Simulation summary

1. Zr2V3Ru [P63/mmc], (10-12) surface: r2SCAN surface energy σ 2.5 J/m²
2. Ag4 Pt5 [I4/mmm]: r2SCAN plasma frequency 4.98 eV, rms Fermi velocity ⟨v_F²⟩^(1/2) 6.00 ×10⁵ m/s, λ × ρ_0 12.5 ×10⁻¹⁶ Ω m², lowest plasma frequency ω_p 4.65 eV, maximum Drude plasma frequency 5.59 eV, product of resistivity and electron mean free path along the most favourable axis 10.6 ×10⁻¹⁶ Ω m²
3. Al6 Nb1 Pt6 Ti3 [Pmm2]: PET-OMAD-S (machine-learned potential) ΔE_f -0.7 eV atom⁻¹
4. LaMg2VN4 [Pmn21]: r2SCAN ΔE_f -1.3 eV atom⁻¹